Simulation summary

With r2SCAN, we obtain for Al$_2$In$_4$N$_5$P in P3m1 a volume of the conventional unit cell (Z = 1) of 184.2 Å³ and a volume per atom of 15.35 Å³.
With rev-vdW-DF2, we obtain for tin lead oxide (SnPb$_5$O$_8$) in P$\bar{1}$ a unit cell volume (14 atoms) of 254.6 Å³ and a volume per atom of 18.19 Å³.
Calculations on RbPbBiF6 in I4mm with r2SCAN yield a unit cell volume of 318.1 Å³ and a number of formula units Z of 2.
Calculations on niobium beryllium carbide (Nb$_4$BeC$_2$) in P$\bar{3}$m1 with r2SCAN yield a unit cell volume of 92.89 Å³ and a number of atoms in the cell of 7.
Calculations on magnesium manganese fluoride (MgMnF$_6$) in R$\bar{3}$ with r2SCAN+U yield a cell volume (hexagonal axes) of 281.0 Å³ and a number of atoms in the cell of 24.
Calculations on AlBeSiO$_4$F in Cc with r2SCAN yield a unit-cell volume (Z = 4) of 290.6 Å³.
With PET-OMat-S (machine-learned potential), we obtain for Ta2Nb2Ni5 in Immm a conventional cell volume of 252.4 Å³, a number of atoms in the cell of 18 and a volume per atom of 14.02 Å³.
Calculations on Mn3Ni in P63/mmc with r2SCAN yield a volume of the conventional unit cell of 82.71 Å³ and a number of formula units Z of 2.
With PET-OMat-S (machine-learned potential), we obtain for intermetallic Ti$_3$RhPt$_2$ in P4/mmm a unit cell volume (Z = 1) of 92.21 Å³.
Calculations on SrFe2As2 in I4/mmm with r2SCAN yield a conventional cell volume (Z = 2) of 199.8 Å³ and a volume per atom of 19.98 Å³.
With MACE-MPA-0 (machine-learned potential), we obtain for yttrium orthoniobate in I4$_1$/amd a unit cell volume of 365.6 Å³, a number of formula units Z of 4 and a volume per atom of 15.23 Å³.
With LDA, we obtain for lanthanum gadolinium oxide (La$_3$GdO$_6$) in P3m1 a unit-cell volume of 150.4 Å³ and a number of formula units Z of 1.